Within r²SCAN with spin–orbit coupling, conduction-band electrons in LaPS [Pnma, no. 62] (remark: The undoped crystal's own electrons and holes change the coefficient by 10 μV/K or more up to 10¹⁸ per cm³ at 600 K and up to 10¹⁹ at 900 K, and the second set's often at heavier doping and lower temperature too. Those values hang on the gap, and on giving electrons and holes the same relaxation time. r2SCAN usually makes a gap too narrow. HSE06 gives these bands a gap of 0.73 eV) is found to have a maximum PF/τ at 300 K of 5.1 ×10¹⁰ W/(m K² s), a maximum PF/τ at 600 K of 15 ×10¹⁰ W/(m K² s) and a maximum PF/τ at 900 K of 27 ×10¹⁰ W/(m K² s). An aluminum substitutional on zinc in ordered Mg₀.₇₅Zn₀.₂₅O [Pm3̄m, no. 221] was studied in hybrid DFT (HSE06), where its E(+/0) - E_VBM equals 4.17 eV and its E_CBM - E(+/0) equals 0.03 eV.